Computed values

intermetallic CaAu2GaAl, slab cut parallel to the (100) plane, film thickness ~8 Å; HSE; calculated electronic band gap 0.00 eV
MnRhSe2 (manganese rhodium selenide) in Pmm2, orthorhombic; HSE; calculated electronic band gap 0.00 eV
C16H16N2O2Pd in P21/c, monoclinic; HSE; calculated electronic band gap 3.00 eV
Y3GaS2 (yttrium gallium sulfide) in Cmcm, orthorhombic; r2SCAN+rVV10; calculated electronic band gap 0.00 eV